When La3Al4Ge2 in C2/m is calculated with r²SCAN, the volume is 24.3 Å³/atom.
We ran r2SCAN+D3(BJ)-ATM on Sc2SbTe in Pmmn and found that its volume is 25.6 Å³/atom.
When antimony incorporated on the tellurium sublattice (Sb_Te) in MoTeO6 in R-3 is calculated with r2SCAN with HSE06 band edges, the unpaired electrons (charge +2) is 1, the unpaired electrons (charge +1) is 0.00 and the unpaired electrons (charge -1) is 0.00.
We ran rSCAN on Ag2ZrSSe2 in Cmc21 (remark: doubtful: it includes the strain energy of another functional's geometry) and found that its formation energy is -0.79 eV/atom.
We ran r²SCAN on Sr2YNbO6 in P21/c and found that its percent change of axes for 1 percent of volume (a) is 0.32, its percent change of axes for 1 percent of volume (b) is 0.33 and its percent change of axes for 1 percent of volume (c) is 0.33.
We ran r2SCAN+rVV10 on Ba3Bi2 in I-42d and found that its bulk over shear modulus is 1.61, its longitudinal sound speed is 2.67 km/s, its transverse sound speed is 1.56 km/s, its mean sound speed is 1.73 km/s, its Debye temperature is 144 K and its minimum lattice thermal conductivity is 0.25 W/(m K).
We ran r2SCAN+rVV10 on RbGd2CuTe4 in Cmcm and found that its Neel temperature is 10 K, its mean field temperature is 15 K, its Curie Weiss temperature is -18 K, its magnon bandwidth is 1.2 meV, its fastest magnon speed is 0.60 km/s and its slowest magnon speed is 0.32 km/s.
We ran HSE on LuTaN2 in P63/mmc and found that its lowest optical phonon at the zone centre (negative if imaginary) is 88.76 cm⁻¹.